First-principles data

[r²SCAN] Mn3MoN4 (space group P63/mmc, no. 194): unit cell volume = 153.9 Å³, number of atoms in the cell = 16
[r²SCAN] Tl2PbO4 (space group Pnma, no. 62): volume of the conventional unit cell (Z = 4) = 416.1 Å³
[PET-MAD-S 1.6+D3(BJ) (machine-learned potential)] HfPtS4 (space group P2/m, no. 10): unit cell volume (6 atoms) = 123.1 Å³, volume per atom = 20.52 Å³
[HSE06+D3] Mg3H4Si2O9 (space group P31m, no. 157): unit cell volume = 175.6 Å³, number of formula units Z = 1, volume per atom = 9.753 Å³